Computed values

C7H2Cl3N (P21/c) was studied in r2SCAN+rVV10, where its conduction-band density-of-states effective mass equals 7.1 mₑ, its conduction-band effective DOS at 300 K equals 4.8e+20 cm⁻³, its energy separation to the next conduction band equals 0.00 eV, its mh* equals 3.1 mₑ, its density of states effective mass of holes equals 6.1 mₑ and its Nv at 300 K equals 3.7e+20 cm⁻³.
Within r2SCAN+rVV10, C₆H₆NO₅P (Fdd2, no. 43) is found to have a conduction-band density-of-states effective mass of 11 mₑ, a conduction-band effective DOS at 300 K of 8.6e+20 cm⁻³, an energy separation to the next conduction band of 0.00 eV, a mh* of 28 mₑ, a density of states effective mass of holes of 21 mₑ and a Nv at 300 K of 2.4e+21 cm⁻³.
C₁₁H₁₀N₂O₃S (P1̄, no. 2) was studied in r2SCAN+rVV10, where its conduction-band density-of-states effective mass equals 3.8 mₑ, its conduction-band effective DOS at 300 K equals 1.9e+20 cm⁻³, its energy separation to the next conduction band equals 0.26 eV, its mh* equals 8.0 mₑ, its density of states effective mass of holes equals 8.1 mₑ and its Nv at 300 K equals 5.7e+20 cm⁻³.
Within r2SCAN+rVV10, AgZnInSe₃ (Cm, no. 8) is found to have a conduction-band density-of-states effective mass of 0.084 mₑ, a conduction-band effective DOS at 300 K of 6.1e+17 cm⁻³, an energy separation to the next conduction band of 2.28 eV, a mh* of 0.66 mₑ, a density of states effective mass of holes of 2.2 mₑ and a Nv at 300 K of 7.9e+19 cm⁻³.
In₁₀SnS₁₄ (Pm, no. 6) was studied in r2SCAN meta-GGA, where its conduction-band density-of-states effective mass equals 0.72 mₑ, its conduction-band effective DOS at 300 K equals 1.5e+19 cm⁻³, its energy separation to the next conduction band equals 0.04 eV, its mh* equals 2.3 mₑ, its density of states effective mass of holes equals 2.6 mₑ and its Nv at 300 K equals 1.1e+20 cm⁻³.
LiGd2AsS2 (Immm) was studied in r2SCAN meta-GGA, where its conduction-band density-of-states effective mass equals 0.48 mₑ, its conduction-band effective DOS at 300 K equals 8.4e+18 cm⁻³, its separation between the lowest conduction band and the next one of the same spin equals 0.96 eV, its mh* equals 0.54 mₑ, its density of states effective mass of holes equals 0.79 mₑ and its Nv at 300 K equals 1.8e+19 cm⁻³.
Within r2SCAN+U, NiCrO(PO₄) (C2/c, no. 15) is found to have a conduction-band density-of-states effective mass of 1.3 mₑ, a conduction-band effective DOS at 300 K of 3.8e+19 cm⁻³, a separation between the lowest conduction band and the next one of the same spin of 0.36 eV, an energy offset to the CBM of the other spin channel of 1.07 eV, a mh* of 2.5 mₑ and a density of states effective mass of holes of 2.1 mₑ.
Within r2SCAN+rVV10, OsBr₃Cl₂ (P1̄, no. 2) is found to have a conduction-band density-of-states effective mass of 7.2 mₑ, a conduction-band effective DOS at 300 K of 4.8e+20 cm⁻³, a separation between the lowest conduction band and the next one of the same spin of 0.01 eV, a mh* of 2.1 mₑ, a density of states effective mass of holes of 5.1 mₑ and a Nv at 300 K of 2.9e+20 cm⁻³.
K₃NaNp₂S₆ (C2/m, no. 12) was studied in r2SCAN+rVV10, where its conduction-band density-of-states effective mass equals 13 mₑ, its conduction-band effective DOS at 300 K equals 1.1e+21 cm⁻³, its separation between the lowest conduction band and the next one of the same spin equals 0.03 eV, its mh* equals 16 mₑ, its density of states effective mass of holes equals 16 mₑ and its Nv at 300 K equals 1.6e+21 cm⁻³.
BaYAlS₄ (P2₁/m, no. 11) was studied in r2SCAN+rVV10, where its conduction-band density-of-states effective mass equals 0.71 mₑ, its conduction-band effective DOS at 300 K equals 1.5e+19 cm⁻³, its energy separation to the next conduction band equals 1.01 eV, its mh* equals 0.92 mₑ, its density of states effective mass of holes equals 1.8 mₑ and its Nv at 300 K equals 6e+19 cm⁻³.
Cs₂ZnGeCl₆ (Fm3̄m, no. 225) was studied in r2SCAN+rVV10, where its conduction-band density-of-states effective mass equals 0.80 mₑ, its conduction-band effective DOS at 300 K equals 1.8e+19 cm⁻³, its energy separation to the next conduction band equals 2.48 eV, its mh* equals 0.68 mₑ, its density of states effective mass of holes equals 2.4 mₑ and its Nv at 300 K equals 9.5e+19 cm⁻³.
Within r2SCAN+U, Sr₂Co(PO₄)₂ (P2₁/c, no. 14) is found to have a conduction-band density-of-states effective mass of 23 mₑ, a conduction-band effective DOS at 300 K of 2.7e+21 cm⁻³, a separation between the lowest conduction band and the next one of the same spin of 0.00 eV, an energy offset to the CBM of the other spin channel of 0.01 eV, a density of states effective mass of holes of 14 mₑ and a Nv at 300 K of 1.3e+21 cm⁻³.
F (elemental fluorine) (Cmce, no. 64) was studied in r2SCAN+rVV10, where its conduction-band density-of-states effective mass equals 3.6 mₑ, its conduction-band effective DOS at 300 K equals 1.7e+20 cm⁻³, its energy separation to the next conduction band equals 0.91 eV, its mh* equals 14 mₑ, its density of states effective mass of holes equals 22 mₑ and its Nv at 300 K equals 2.5e+21 cm⁻³.
Within r2SCAN+U, LiV(PO4)F (P-1) is found to have a conduction-band density-of-states effective mass of 7.5 mₑ, a conduction-band effective DOS at 300 K of 5.1e+20 cm⁻³, a separation between the lowest conduction band and the next one of the same spin of 0.09 eV, an energy offset to the CBM of the other spin channel of 1.28 eV, a mh* of 6.5 mₑ and a density of states effective mass of holes of 5.0 mₑ.
Within r2SCAN+rVV10, Sr₂Bi₂Se₅ (P3̄m1, no. 164) is found to have a conduction-band density-of-states effective mass of 0.33 mₑ, a conduction-band effective DOS at 300 K of 4.7e+18 cm⁻³, an energy separation to the next conduction band of 0.07 eV, a mh* of 0.83 mₑ, a density of states effective mass of holes of 0.90 mₑ and a Nv at 300 K of 2.2e+19 cm⁻³.
Within r2SCAN meta-GGA, Rb₂ReO₂F₄ (Cmc2₁, no. 36) is found to have a conduction-band density-of-states effective mass of 17 mₑ, a conduction-band effective DOS at 300 K of 1.7e+21 cm⁻³, a separation between the lowest conduction band and the next one of the same spin of 0.39 eV, a density of states effective mass of holes of 29 mₑ, a Nv at 300 K of 4e+21 cm⁻³ and a splitting between the top valence band and the next same-spin band of 2.88 eV.
Within r2SCAN+rVV10, RbLiPtBr₆ (P312, no. 149) is found to have a conduction-band density-of-states effective mass of 12 mₑ, a conduction-band effective DOS at 300 K of 9.8e+20 cm⁻³, an energy separation to the next conduction band of 0.02 eV, a mh* of 5.3 mₑ, a density of states effective mass of holes of 7.0 mₑ and a Nv at 300 K of 4.6e+20 cm⁻³.
CsTmO2 (R-3m) was studied in r2SCAN meta-GGA, where its conduction-band density-of-states effective mass equals 1.2 mₑ, its conduction-band effective DOS at 300 K equals 3.3e+19 cm⁻³, its energy separation to the next conduction band equals 2.77 eV, its mh* equals 1.9 mₑ, its density of states effective mass of holes equals 2.5 mₑ and its Nv at 300 K equals 9.9e+19 cm⁻³.
Ba2PN3 (Cmcm) was studied in r2SCAN meta-GGA, where its conduction-band density-of-states effective mass equals 0.93 mₑ, its conduction-band effective DOS at 300 K equals 2.2e+19 cm⁻³, its energy separation to the next conduction band equals 0.01 eV, its mh* equals 1.3 mₑ, its density of states effective mass of holes equals 3.2 mₑ and its Nv at 300 K equals 1.4e+20 cm⁻³.
Within r2SCAN+U, La3Cr4AmO12 (Pm) is found to have a conduction-band density-of-states effective mass of 7.1 mₑ, a conduction-band effective DOS at 300 K of 4.7e+20 cm⁻³, a separation between the lowest conduction band and the next one of the same spin of 1.58 eV, an energy offset to the CBM of the other spin channel of 1.65 eV, a mh* of 25 mₑ and a density of states effective mass of holes of 9.6 mₑ.
Rb₃Pb₂I₂Br₅ (I4/mmm, no. 139) was studied in r2SCAN+rVV10, where its conduction-band density-of-states effective mass equals 0.78 mₑ, its conduction-band effective DOS at 300 K equals 1.7e+19 cm⁻³, its energy separation to the next conduction band equals 0.00 eV, its mh* equals 0.36 mₑ, its density of states effective mass of holes equals 0.76 mₑ and its Nv at 300 K equals 1.7e+19 cm⁻³.
Within r2SCAN meta-GGA, RbHSO4 (P21/c) is found to have a conduction-band density-of-states effective mass of 0.52 mₑ, a conduction-band effective DOS at 300 K of 9.4e+18 cm⁻³, an energy separation to the next conduction band of 1.96 eV, a mh* of 32 mₑ, a density of states effective mass of holes of 26 mₑ and a Nv at 300 K of 3.3e+21 cm⁻³.
Cs₃Tl₂NpCl₉ (P3̄m1, no. 164) was studied in r2SCAN+rVV10, where its conduction-band density-of-states effective mass equals 9.5 mₑ, its conduction-band effective DOS at 300 K equals 7.3e+20 cm⁻³, its separation between the lowest conduction band and the next one of the same spin equals 0.00 eV, its mh* equals 0.93 mₑ, its density of states effective mass of holes equals 0.90 mₑ and its Nv at 300 K equals 2.1e+19 cm⁻³.
HgZnS₂ (I4̄2d, no. 122) was studied in r2SCAN meta-GGA, where its conduction-band density-of-states effective mass equals 0.12 mₑ, its conduction-band effective DOS at 300 K equals 1e+18 cm⁻³, its energy separation to the next conduction band equals 2.10 eV, its mh* equals 0.76 mₑ, its density of states effective mass of holes equals 1.0 mₑ and its Nv at 300 K equals 2.6e+19 cm⁻³.
RaMn₂P₂ (I4/mmm, no. 139) was studied in r2SCAN meta-GGA, where its conduction-band density-of-states effective mass equals 0.76 mₑ, its conduction-band effective DOS at 300 K equals 1.7e+19 cm⁻³, its separation between the lowest conduction band and the next one of the same spin equals 0.18 eV, its mh* equals 1.1 mₑ, its density of states effective mass of holes equals 2.0 mₑ and its Nv at 300 K equals 7.2e+19 cm⁻³.
SrCaZrTiO₆ (F4̄3m, no. 216) was studied in r2SCAN meta-GGA, where its conduction-band density-of-states effective mass equals 2.2 mₑ, its conduction-band effective DOS at 300 K equals 8.4e+19 cm⁻³, its energy separation to the next conduction band equals 0.00 eV, its mh* equals 1.9 mₑ, its density of states effective mass of holes equals 5.4 mₑ and its Nv at 300 K equals 3.2e+20 cm⁻³.
Y₂H₂TeSe (P3̄m1, no. 164) was studied in r2SCAN meta-GGA, where its conduction-band density-of-states effective mass equals 0.78 mₑ, its conduction-band effective DOS at 300 K equals 1.7e+19 cm⁻³, its energy separation to the next conduction band equals 0.00 eV, its mh* equals 0.87 mₑ, its density of states effective mass of holes equals 1.5 mₑ and its Nv at 300 K equals 4.8e+19 cm⁻³.
RbLaCuO3 (C2/m) was studied in r2SCAN meta-GGA, where its conduction-band density-of-states effective mass equals 7.4 mₑ, its conduction-band effective DOS at 300 K equals 5.1e+20 cm⁻³, its separation between the lowest conduction band and the next one of the same spin equals 0.00 eV, its mh* equals 0.84 mₑ, its density of states effective mass of holes equals 6.0 mₑ and its Nv at 300 K equals 3.7e+20 cm⁻³.
Within r2SCAN+rVV10, SiP₂S₆ (R3, no. 146) is found to have a conduction-band density-of-states effective mass of 0.47 mₑ, a conduction-band effective DOS at 300 K of 8e+18 cm⁻³, an energy separation to the next conduction band of 1.54 eV, a mh* of 1.8 mₑ, a density of states effective mass of holes of 6.3 mₑ and a Nv at 300 K of 4e+20 cm⁻³.
Ru(HF2)F4 (P-1) was studied in r2SCAN+rVV10, where its conduction-band density-of-states effective mass equals 28 mₑ, its conduction-band effective DOS at 300 K equals 3.8e+21 cm⁻³, its separation between the lowest conduction band and the next one of the same spin equals 0.01 eV, its mh* equals 29 mₑ, its density of states effective mass of holes equals 19 mₑ and its Nv at 300 K equals 2.1e+21 cm⁻³.
Within r2SCAN+rVV10, C₆H₁₈Si₂Te (C2/c, no. 15) is found to have a conduction-band density-of-states effective mass of 1.9 mₑ, a conduction-band effective DOS at 300 K of 6.5e+19 cm⁻³, an energy separation to the next conduction band of 0.00 eV, a mh* of 4.0 mₑ, a density of states effective mass of holes of 3.9 mₑ and a Nv at 300 K of 1.9e+20 cm⁻³.
Within r2SCAN meta-GGA, Cs₂PdTeO₆ (P3̄m1, no. 164) is found to have a conduction-band density-of-states effective mass of 11 mₑ, a conduction-band effective DOS at 300 K of 8.9e+20 cm⁻³, an energy separation to the next conduction band of 0.00 eV, a mh* of 8.6 mₑ, a density of states effective mass of holes of 8.6 mₑ and a Nv at 300 K of 6.4e+20 cm⁻³.